* Y$_2$Ir$_2$ZnAl (No. 72): r2SCAN meta-GGA bulk modulus 119 GPa
* Cu$_{2}$IrO$_{6}$Zn (R3, rhombohedral): r2SCAN meta-GGA magnetic moment per atom 0.1 μB/atom
* SrHfPd2 (P4/mmm): r2SCAN meta-GGA density of states within about 0.2 eV of the Fermi energy 0.568 states/eV per atom, Fermi-surface average of v$_F$ 4.857 10⁵ m/s, unscreened plasma energy averaged over polarisation directions 4.456 eV, intraband plasma frequency ω$_p$ (E ∥ ab) 4.770 eV, ω$_p$ ∥ c 3.750 eV, direction-averaged resistivity scaling figure of merit (ρ$_{0λ}$) 14.53 10⁻¹⁶ Ω m²
* HfTa$_5$C$_4$ (No. 12): r2SCAN meta-GGA V$_{zz}$(Hf) -1.68 ×10²¹ V/m², EFG asymmetry parameter η at the Hf site 0.77, magnitude of e²qQ/h at the Hf site 137 MHz, highest Hf NQR frequency 27.5 MHz
* Ni5HfO4(BO3)2 (Pbam): r2SCAN+U magnetic moment per atom 0.0 μB/atom
* Hf$_4$SiC$_2$ (No. 63): r2SCAN meta-GGA resistivity–MFP product 19.4 10⁻¹⁶ Ω m², minimum ρλ over the transport axes 13.2 10⁻¹⁶ Ω m², resistivity–mean free path product along the least favorable axis 29.5 10⁻¹⁶ Ω m², net transport spin polarization along the majority-spin direction 0.00 %
* Li$_2$IBr·2H$_2$O (No. 25): r2SCAN+rVV10 mean atomic volume 14 Å³ per atom
* Ti$_4$CoCu (No. 123), +0.5% biaxial strain parallel to (110): r2SCAN meta-GGA density of states within about 0.2 eV of the Fermi energy 0.606 states/eV per atom, spin polarization near E$_F$ 3.59 %, largest on-site spin moment 1.178 Bohr magnetons, strain-induced change in total energy 0.392 meV/atom, half-trace of the in-plane stress tensor (compression negative) 1.032 GPa
* MnRe2O8 (C2/m): r2SCAN+U+rVV10 C$_{11}$ 59.5 GPa, C$_{12}$ 21.6 GPa, C$_{13}$ 7.4 GPa, C$_{22}$ 97.2 GPa, C$_{23}$ 15.9 GPa, C$_{33}$ 17.5 GPa
* 3C-SiC(110) with a TaNi$_2$ overlayer: r2SCAN with HSE06 band edges (remark: this method failed its lab check) Schottky barrier Φ$_n$ 0.69 eV, Schottky barrier Φ$_p$ 1.53 eV
* SrCaLaSbO$_6$ (No. 7): r2SCAN meta-GGA largest thickness-shear coupling k² 0.8 %, highest e$_{31}$,f under substrate clamping 0.37 C m⁻², energy-harvesting figure of merit FOM_max 0.89 GPa
* Mg$_2$Ir$_2$Zn$_3$ (No. 12): r2SCAN meta-GGA ratio of absorption cross-section to particle volume for a small sphere suspended in water at wavelengths of 400 to 700 nm 16 μm²/μm³, ratio of absorption cross-section to particle volume for a small sphere suspended in water at wavelengths of 700 to 1350 nm 5.4 μm²/μm³